Simulation summary

r²SCAN+rVV10 gives a LaSn3 (110) [Pm-3m]/InP (110) [F-43m] stack (remark: this method failed a lab check: work of separation) a work of separation of 1.06 J/m².
r²SCAN gives a neutral Ti vacancy defect in half-Heusler titanium nickel tin (Ti-rich) a unrelaxed formation energy of 4.23 eV and a change of net moment of 2 μB.
r²SCAN with HSE06 band edges gives antisite N on the F sublattice in BFN2Sr2 (Pnma) (growth conditions giving the lowest defect formation energy) (remark: further charges may be stable) a formation energy with Fermi level at valence band top (charge +4) of 2.02 eV, a formation energy with Fermi level at valence band top (charge +2) of 1.40 eV, a formation energy with Fermi level at valence band top (charge +1) of 1.39 eV, a formation energy with Fermi level at valence band top (charge 0) of 2.68 eV and a formation energy with Fermi level at valence band top (charge -1) of 4.59 eV.
r²SCAN predicts that ScTaNb4 (P-1) has a width of hyperbolic range of 0.00 eV and a mean interband ε2 from 800 to 2500 nm of 59.
HSEsol, of the electrons alone, at long wavelengths gives MgCdSi2P4 (Pc) a birefringence of 0.041 and a refractive index of 2.876.
SOGGA gives PdPtSi2 (P4mm) (-0.5% uniaxial strain along [100]) a volume of 13.9 Å³ per atom.
r²SCAN+U and HSE06 predicts that BaNiO5Y2 (Immm) has a highest polar longitudinal frequency of 801 cm-1.
r²SCAN+U predicts that BaDyFe2O5 (Pmma) has a mean Bader charge (Ba) of 1.56 e, a mean Bader charge (Dy) of 2.21 e, a mean Bader charge (Fe) of 1.58 e and a mean Bader charge (O) of -1.38 e.
r²SCAN gives Ge3Nb4Ti (I4/mcm) a volume of 16.4 Å³ per atom.
r²SCAN gives Sc4PdAu2Zn (R-3m) a quadrupole coupling size (Zn) of 3.22 MHz and a highest NQR line (Zn) of 0.967 MHz.
r²SCAN+U gives NH4NaMnP2O7·3H2O (Cc) a mean electron mass of 0.51 electron masses.
r²SCAN gives the F-Y pair (F(O)–Y(Zr)) in monoclinic zirconia (P2_1/c) a binding energy (positive if they attract) (F_O(+1) + Y_Zr(-1) → F_O–Y_Zr(0)) of 0.43 eV.